Compound; Space group; System; Theory; Remark; Result
Sb₄S₂TeSeI₄; No. 6; 1/1 SL; PBE+D3(BJ); doubtful; hole mass (harmonic mean over directions) 0.855 m_e
CsNaS; No. 129; -; DFT-r2SCAN; -; hole mass (harmonic mean over directions) 1.312 m_e
rutile SnO₂; -; (001) plane strained biaxially by -2.4%; PBE+rVV10L; -; hole mass (harmonic mean over directions) 1.358 m_e
AlGa₂P₂As; No. 119; -; DFT-PBEsol; -; "hole mass (harmonic mean over directions) 0.211 m_e; shear modulus (Hill average) 47.21 GPa; Young's modulus (Hill average) 118.4 GPa; elastic constant C11 152.7 GPa; elastic constant C12 30.30 GPa"